Computed values

Gd$_2$Mn$_2$O$_7$ in #46 was studied in r2SCAN, where its unit cell volume equals 499.8 Å³ and its number of formula units Z equals 4.
Within r²SCAN+rVV10, Cd$_2$ISb$_3$ in #15 is found to have a unit cell volume of 790.6 Å³ and a number of formula units Z of 4.
Within r²SCAN+D3(BJ)-ATM, Ga2Al2PAs3 in Pmm2 is found to have a unit cell volume of 175.6 Å³ and a number of formula units Z of 1.
EuMgIn11Al3F24 in Cmmm was studied in HSEsol, where its unit cell volume (Z = 2) equals 1364 Å³ and its volume per atom equals 17.05 Å³.
Within r2SCAN, K3LiAuO4 in C2/c is found to have a unit cell volume of 587.2 Å³ and a number of formula units Z of 4.
Within r2SCAN, AlCrN$_5$Sc$_3$ in #156 is found to have a unit cell volume (10 atoms) of 108.1 Å³.
Within r2SCAN, aluminum orthovanadate in #2 is found to have a unit cell volume of 173.0 Å³ and a number of atoms in the cell of 12.
Within PBEsol, magnesium hexafluorostannate in #225 is found to have a unit cell volume of 493.6 Å³ and a number of formula units Z of 4.
Within r2SCAN, O$_7$Pt$_2$Ru$_3$ in #36 is found to have a unit cell volume (Z = 4) of 546.7 Å³.
Bi$_3$Mn$_2$NiO$_9$ in #15 was studied in r²SCAN+U, where its unit cell volume (Z = 4) equals 704.4 Å³.
Within PET-OMat-S (machine-learned potential), MnOZr$_3$ in #221 is found to have a unit cell volume of 90.53 Å³, a number of formula units Z of 1 and a volume per atom of 18.11 Å³.
MnFe2Sn in P4/mmm was studied in MACE-MPA-0 (machine-learned potential) (remark: doubtful: it relaxed to a cell whose proportions differ from the given one's by over 8%), where its unit cell volume equals 54.43 Å³ and its number of atoms in the cell equals 4.
Within r2SCAN, FeNiY in #74 is found to have a unit cell volume of 193.0 Å³ and a number of formula units Z of 4.
Within r2SCAN, InMg$_2$Y$_2$ in #139 is found to have a unit cell volume (Z = 2) of 261.5 Å³.
Within PBEsol, S$_2$Sc$_3$Se in #71 is found to have a unit cell volume of 214.9 Å³ and a number of atoms in the cell of 12.
Within r²SCAN+rVV10, CsLiNaP in #160 is found to have a unit cell volume (hexagonal axes) of 360.8 Å³, a number of atoms in the cell of 12 and a volume per atom of 30.07 Å³.
Within r²SCAN+U, CoFeGaIn$_2$O$_7$ in #186 is found to have a unit cell volume (Z = 2) of 282.0 Å³.
Within r2SCAN, CrRbSe$_2$ in #160 is found to have a unit cell volume (hexagonal axes, 12 atoms) of 298.6 Å³.
Within MACE-MPA-0 (machine-learned potential), Nb2MoRu4Ir in P4/mmm is found to have a unit cell volume of 123.3 Å³, a number of atoms in the cell of 8 and a volume per atom of 15.42 Å³.
BaSrCa2Ag4 in R-3m was studied in r2SCAN, where its unit cell volume (hexagonal axes) equals 687.4 Å³ and its number of formula units Z equals 3.
Within rVV10, As$_2$Cl$_2$SeTe in #2 is found to have a unit cell volume (Z = 2) of 323.1 Å³.
Ag$_2$PtTi in #123 was studied in PET-OMat-S (machine-learned potential), where its unit cell volume (4 atoms) equals 67.66 Å³.
Within PBEsol, Au$_2$Cu$_2$NaP$_4$ in #164 is found to have a unit cell volume (Z = 1) of 168.8 Å³ and a volume per atom of 18.75 Å³.
Within PBE+D3, AlBNP in #187 is found to have a unit cell volume of 59.27 Å³ and a number of formula units Z of 1.
NbRb$_3$Se$_4$ in #217 was studied in HSE06, where its unit cell volume (16 atoms) equals 593.1 Å³ and its volume per atom equals 37.07 Å³.
ScAlN2 in P3m1 was studied in r2SCAN, where its unit cell volume equals 49.58 Å³ and its number of formula units Z equals 1.
AlInMg$_2$O$_5$ in #160 was studied in r2SCAN, where its unit cell volume (hexagonal axes, Z = 3) equals 305.4 Å³.
Within HSE06, Au$_2$BiPb$_2$Sb in #115 is found to have a unit cell volume of 167.3 Å³, a number of formula units Z of 1 and a volume per atom of 27.89 Å³.
Within r2SCAN, Zn3RuO5 in Pmm2 is found to have a unit cell volume (Z = 8) of 816.5 Å³ and a volume per atom of 11.34 Å³.
tetragonal pentatantalum trisilicide was studied in r²SCAN+D4, where its unit cell volume (32 atoms) equals 502.7 Å³.
rhenium monosilicide in #198 was studied in r2SCAN, where its unit cell volume (Z = 4) equals 108.4 Å³.
Within r2SCAN, CaO$_5$Te$_2$ in #60 is found to have a unit cell volume of 559.0 Å³ and a number of formula units Z of 4.